First-principles data

| Formula | Symmetry | Functional | Remark | Magnetic moment [μB/formula unit] |
|---|---|---|---|---|
| NaFeH4 | Cmmm | rev-vdW-DF2 | another spin order may be lower | 1.76 |
| Li7Zn2F11 | P1 | DFT (r2SCAN) | - | 0.00 |
| CrRh5 | Cmmm | DFT (r2SCAN) | - | 0.94 |
| calcium copper tantalum oxide (Ca2CuTaO6) | P2_1/c | r2SCAN+U | - | 0.00 |
| iridium osmium oxide (IrOs2O6) | P4_2/mnm | DFT (r2SCAN) | - | 0.00 |
| NiTiTeO6 | P312 | r2SCAN+U | - | 0.00 |
| intermetallic Y3Mg4Ga2 | P-62m | DFT (r2SCAN) | - | 0.00 |
| Ca4P2O | I-42d | r2SCAN+rVV10 | - | 0.00 |